Computed values

| compound | symmetry | case | functional | remark | result |
|---|---|---|---|---|---|
| CaHf<sub>4</sub>N<sub>6</sub> | C2/m | - | HSE06 | - | calculated band gap 1.8 eV |
| La10Sn3Bi3 | P-62m | - | r2SCAN+rVV10 | - | rigidity modulus 29 GPa; Young's modulus 72 GPa |
| LaMg<sub>2</sub>AsS<sub>5</sub> | P6<sub>3</sub>/mmc | - | r2SCAN+rVV10 | - | density ρ 3.20 g/cm^3; decomposition energy (negative if stable) 172 meV atom⁻¹; cohesive energy E<sub>c</sub> 4.28 eV/atom |
| Ba<sub>4</sub>FeNbO<sub>8</sub> | P2<sub>1</sub>/c | - | r2SCAN+U | - | ΔE<sub>f</sub> -2.9 eV/atom |
| SrCa2S3 | Immm | - | r2SCAN | - | static dielectric constant κ 11 |
| RbEuO<sub>2</sub> | R-3m | - | PBEsol+U | - | highest longitudinal-optic (LO) polar mode frequency 481 1/cm |
| chalcopyrite BeSiAs<sub>2</sub> | - | interstitial hydrogen atom | r2SCAN with HSE06 band edges | - | trap level E<sub>t</sub> − E<sub>v</sub> (1−/1+) 0.84 eV; trap depth E<sub>c</sub> − E<sub>t</sub> (1−/1+) 0.81 eV |
| non-crystalline Ge<sub>0.18</sub>As<sub>0.4</sub>Se<sub>0.42</sub> | - | - | r2SCAN with HSE06's shift | a learned potential made the glass; this method failed a lab check: Tauc gap, between like materials | calculated Tauc gap energy E<sub>T</sub> 1.255 eV |